Calculated properties

Li₂CdSiSe₄ [I-42m, #121] | r2SCAN0 | unit cell volume (Z = 2): 377.6 Å³